Simulation summary

r²SCAN run on LaBeSi (P-6m2) finished: mass density = 4.77 g/cc, energy relative to competing phases = -20 meV/atom, cohesion energy = 4.75 eV per atom, N(EF) = 0.34 per eV per atom
r²SCAN run on Lu2Fe3Co (R-3m) finished: mass density = 10.32 g/cc, energy relative to competing phases = -32 meV/atom, cohesion energy = 4.72 eV per atom, N(EF) = 0.27 per eV per atom
PBE run on ZrO2 (zirconium oxide) (Pca21) finished: mass density = 5.88 g/cc, energy relative to competing phases = 24 meV/atom, cohesion energy = 7.54 eV per atom; vs experiment: ZrO2 (monoclinic, P21/c): density = 5.65 g/cm³, cohesive energy = 7.63 eV per atom (atomization enthalpy at 298 K, thermochemical cycle)
r2SCAN+rVV10 run on TiP-type HfAs (P63/mmc) finished: mass density = 10.75 g/cc, energy relative to competing phases = -187 meV/atom, cohesion energy = 6.05 eV per atom, N(EF) = 0.28 per eV per atom
rev-vdW-DF2 run on PbFCl-type barium fluoroiodide finished: mass density = 5.50 g/cc; vs experiment: BaIF (P4/nmm): density = 5.45 g/cm³ (Eu-doped)
r2SCAN+U run on Cr3F7 (Cmmm) finished: mass density = 3.48 g/cc
r²SCAN run on Co8H (Fm-3m) finished: mass density = 8.83 g/cc, cohesion energy = 4.42 eV per atom, N(EF) = 0.64 per eV per atom
r²SCAN run on CaY2ZrO6 (Ibca) finished: mass density = 4.69 g/cc, energy relative to competing phases = 27 meV/atom, cohesion energy = 7.01 eV per atom
r²SCAN run on MoNiAs2 (P63/mmc) finished: mass density = 8.34 g/cc, energy relative to competing phases = -15 meV/atom, cohesion energy = 4.32 eV per atom, N(EF) = 0.32 per eV per atom
PBE run on Li4Si (I4/mmm) finished: mass density = 1.23 g/cc, energy relative to competing phases = 254 meV/atom, cohesion energy = 2.17 eV per atom, N(EF) = 0.08 per eV per atom
r2SCAN+rVV10 run on Cs2PdCl4 (cesium tetrachloropalladate(II)) (I4/mmm) finished: mass density = 3.39 g/cc, energy relative to competing phases = 11 meV/atom, cohesion energy = 3.29 eV per atom; vs experiment: Cs2PdCl4 (tetragonal, P4/mmm): density = 3.39 g/cm³
r2SCAN+rVV10 run on Fr2CeI4Br2 (C2/m) finished: mass density = 5.32 g/cc, energy relative to competing phases = 14 meV/atom